Simulation summary

When AgAlS2 (space group P3m1) is calculated with r2SCAN+rVV10, the unit cell volume is 72.52 Å³ and the number of formula units Z is 1.
We ran DFT-r2SCAN on orthorhombic Zr6AlSe2 (space group Pnnm, #58) and found that its conventional cell volume is 749.9 Å³, its number of formula units Z is 4 and its volume per atom is 20.83 Å³.
We ran DFT-r2SCAN on cubic Ca3InN (space group Pm-3m, #221) and found that its cell volume V is 119.4 Å³ and its number of atoms in the cell is 5.
We ran DFT-HSE06 on rhombohedral ScInS2 (space group R3m, #160) and found that its unit-cell volume (hexagonal axes) is 273.1 Å³ and its number of atoms in the cell is 12.
When cubic Si3As4 (space group Fd-3m, #227) is calculated with PBEsol+D3(BJ), the volume of the unit cell is 1069 Å³ and the number of atoms in the cell is 56.
When orthorhombic K2CuNbSe4 (space group Fddd, #70) is calculated with r2SCANh, the unit cell volume is 1888 Å³, the number of atoms in the cell is 64 and the volume per atom is 29.50 Å³.
We ran PBE+U on monoclinic LiCoGe2O6 (space group C2/c, #15) and found that its cell volume V is 459.2 Å³ and its number of atoms in the cell is 40.
When BaPd2In3 (space group P6/mmm) is calculated with DFT-r2SCAN, the volume of the unit cell is 143.6 Å³, the number of atoms in the cell is 6 and the volume per atom is 23.93 Å³.
When monoclinic LiCuGa2Se2S2 (space group C2, #5) is calculated with DFT-r2SCAN, the volume of the unit cell (16 atoms) is 329.4 Å³.
When Rb4NbO4 (space group C2/m) is calculated with DFT-HSE06, the unit-cell volume is 432.4 Å³ and the number of atoms in the cell is 18.
When hexagonal ScTlS2 (space group P6_3/mmc, #194) is calculated with PET-OMAD-S (machine-learned potential), the unit cell volume is 177.2 Å³ and the number of atoms in the cell is 8.
When monoclinic RuPtNi2Ge4 (space group Pm, #6) is calculated with MACE-MPA-0 (machine-learned potential), the unit cell volume (Z = 1) is 120.3 Å³.